Calculated properties

[DFT-HSE06] K3Zn2F7 (No. 139): unit-cell volume (Z = 2) = 354.7 Å³, volume per atom = 14.78 Å³
[HSE06+D3(BJ)] TeOF2 (No. 29): unit-cell volume (16 atoms) = 259.0 Å³